Computed values

When cubic Ag1 Mg2 Pd1 (Fm3̄m, no. 225) is calculated with r²SCAN, the cell volume per atom is 16.8 A^3/atom. We ran r2SCAN with HSE06 band edges on the lithium interstitial in monoclinic scandium oxide (at the defect's most favorable μ limit) (remark: further charges may be stable) and found that its defect formation energy at the valence band maximum (q = +1) is -3.04 eV. We ran r²SCAN on trigonal Al1 In1 La2 Ni4 (P3̄m1, no. 164) and found that its Drude plasma frequency is 4.33 eV, its rms band velocity at the Fermi level is 4.43 ×10⁵ m/s, its ρ_0λ product is 12.4 ×10⁻¹⁶ Ω m², its minimum plasma frequency is 3.30 eV, its largest intraband plasma frequency is 4.76 eV and its ρλ product along the best axis is 10.7 ×10⁻¹⁶ Ω m². When amorphous Ta–Nb–O (15.4 at.% Ta, 13.1 at.% Nb and 71.4 at.% O) is calculated with r2SCAN+rVV10 (remark: a learned potential made the glass; the cells have voids), the minimum thermal conductivity at 300 K (Cahill-Pohl model) is 0.71 W/m-K, the Cahill-Pohl minimum thermal conductivity at high temperature is 0.76 W/m-K, the longitudinal sound velocity is 3.94 km s⁻¹ and the transverse sound velocity is 2.19 km s⁻¹. We ran DD-PBE0 on rhombohedral As2 Cs2 Hg1 Na2 (R3̄m, no. 166) and found that its calculated E_g is 1.60 eV. We ran r2SCAN+rVV10 on tetragonal Ga1 P1 Se4 (P4̄2c, no. 112) and found that its formation energy is -0.33 eV atom⁻¹. We ran r2SCAN+rVV10 on CaC4O4 (I41/amd) and found that its G-modulus is 19 GPa and its Young's modulus E is 52 GPa. When orthorhombic Bi1 Ni2 Te1 (Pbcm, no. 57) is calculated with r²SCAN, the energy width ΔE of the hyperbolic window is 0.00 eV and the average interband contribution to Im(ε) in the 800–2500 nm range is 53. We ran r2SCAN+rVV10 on orthorhombic Ba2 In1 Sc1 Se5 (Cmc2₁, no. 36) and found that its P_s is 28.0 μC cm⁻², its upper-bound estimate of the polarization reversal barrier E_b is 141 meV/atom, its upper bound to the double-well depth of the polar distortion is 141 meV/atom, its upper bound on the ideal switching field is 69.3 MV/cm and its E_nonpolar − E_polar is 141 meV/atom. We ran r²SCAN on rhombohedral H3 Rb1 (R3m, no. 160) and found that its n(Rb 4p) per atom summed over filled states is 6.0, its centre of gravity of the occupied Rb 4p states with respect to the top of the valence band is -10.68 eV, its n(H 1s) per atom summed over filled states is 1.2 and its centre of gravity of the occupied H 1s states with respect to the top of the valence band is -3.66 eV. When tetragonal cesium niobate (P4̄2₁c, no. 114) is calculated with r²SCAN, the ρ is 4.14 g/cm^3, the formation energy with respect to competing phases is 116 meV/atom and the cohesive energy is 5.74 eV atom⁻¹. We ran r²SCAN on rhombohedral Al12 Mg16 Sr1 (R3m, no. 160) and found that its ⟨V_Bader⟩(Sr) is 18.7 Å^3, its ⟨V_Bader⟩(Mg) is 8.8 Å^3 and its ⟨V_Bader⟩(Al) is 35.9 Å^3. When I4̄2d SiO₂(100)/P2₁/c La₂SiO₅(101̄) is calculated with r2SCAN+rVV10, the separation work is 1.24 J m-2, the closest atomic contact across the interface is 1.62 Å and the interface dipole Δ is 0.94 eV. When RbAgMnTe2 (Cmme) is calculated with r2SCAN+rVV10, the average Bader charge of Rb is 0.81 e, the average Bader charge of Ag is 0.07 e, the average Bader charge of Mn is 0.90 e and the average Bader charge of Te is -0.89 e. When HfZr2Co2 (P4/mbm) is calculated with r²SCAN, the absorption cross section per unit volume of a small sphere in water from 400 to 700 nm is 13 μm²/μm³ and the absorption cross section per unit volume of a small sphere in water from 700 to 1350 nm is 3.5 μm²/μm³. When the F4̄3m InSb(111)A/R3̄ La₄Ti₃O₁₂(0001) heterojunction is calculated with r2SCAN+rVV10 with HSE06 band edges, the hole barrier from InSb into La₄Ti₃O₁₂ is 3.29 eV and the electron barrier from La₄Ti₃O₁₂ into InSb is -1.12 eV.